Simulation summary

Compound & Space group & Method & Result \\
\hline
monoclinic (C$_4$H$_8$O$_2$)(I$_2$) & C2/m & r²SCAN+D4 & conventional cell volume 406.1 Å³; number of atoms in the cell 32; volume per atom 12.69 Å³ \\
tetragonal Br$_4$Fr$_2$Pd & I4/mmm & r²SCAN+rVV10 & conventional cell volume (14 atoms) 601.0 Å³ \\
cubic Ag$_3$PS$_4$ & P$\bar{4}$3m & DFT-PBEsol & conventional cell volume 166.9 Å³; number of formula units Z 1; volume per atom 20.87 Å³ \\
3R-AgNiO2 & R-3m & r²SCAN+U & conventional cell volume (hexagonal axes, 12 atoms) 137.6 Å³ \\
Fe2CoAl & F-43m & DFT (r2SCAN) & conventional cell volume 185.9 Å³; number of formula units Z 4 \\
monoclinic Ca$_4$O$_5$Sn & P2$_1$/m & DFT (r2SCAN) & conventional cell volume (Z = 2) 314.8 Å³ \\
RbKAu$_2$C$_4$ & P$\bar{4}$m2 & SevenNet-0 (machine-learned potential) & conventional cell volume 220.0 Å³; number of atoms in the cell 8 \\
wurtzite MgTe & P63mc & DFT (r2SCAN) & conventional cell volume (Z = 2) 134.9 Å³; volume per atom 33.72 Å³ \\
orthorhombic CCaO$_3$ & Pnma & DFT (r2SCAN) & conventional cell volume (20 atoms) 249.8 Å³; volume per atom 12.49 Å³ \\
rhombohedral Cr$_3$Fe$_2$LiO$_8$ & R3m & PBE+U & conventional cell volume (hexagonal axes, 42 atoms) 451.1 Å³ \\
rock-salt SZn & - & PET-MAD-S 1.6 (machine-learned potential) & conventional cell volume (Z = 4) 129.6 Å³ \\
cubic BF$_4$InTe & F$\bar{4}$3m & DFT (LDA) & conventional cell volume 397.8 Å³; number of atoms in the cell 28 \\
RbCoF4 & P4/mmm & DFT (r2SCAN) & conventional cell volume 93.78 Å³; number of atoms in the cell 6; volume per atom 15.63 Å³ \\
orthorhombic HfO$_8$Sn$_3$ & Cmmm & DFT-PBEsol & conventional cell volume (24 atoms) 294.5 Å³ \\
B3N3H12 & Pbcm & r²SCAN+rVV10 & conventional cell volume 564.5 Å³; number of atoms in the cell 72 \\
cubic Co$_2$ZnZr & Fm$\bar{3}$m & DFT-PBEsol & conventional cell volume 210.1 Å³; number of atoms in the cell 16 \\
tetragonal GaNi$_9$Sc$_2$ & P4/mmm & DFT-PBEsol & conventional cell volume (12 atoms) 141.4 Å³ \\
orthorhombic MoSi$_4$TiV$_2$ & Pmm2 & TPSS & conventional cell volume 110.0 Å³; number of formula units Z 1; volume per atom 13.75 Å³ \\
α-Bi2O3 & P21/c & r²SCAN+U & conventional cell volume (Z = 4) 334.0 Å³; volume per atom 16.70 Å³ \\
tetragonal LaPd$_2$Zn$_2$ & I4/mmm & DFT (r2SCAN) & conventional cell volume (Z = 2) 194.5 Å³; volume per atom 19.45 Å³ \\
gamma-Ca$_2$O$_4$Si & - & DFT-PBEsol & conventional cell volume (28 atoms) 382.0 Å³; volume per atom 13.64 Å³ \\
sodalite-type MgO & - & DFT-PBE & conventional cell volume 178.2 Å³; number of formula units Z 6; volume per atom 14.85 Å³ \\
orthorhombic O$_5$Pb$_3$Te & Cmc2$_1$ & DFT-PBE & conventional cell volume 766.4 Å³; number of atoms in the cell 36 \\
orthorhombic Cr$_2$Mn$_2$O$_8$Tl & Cmcm & r²SCAN+rVV10 & conventional cell volume (Z = 4) 749.3 Å³ \\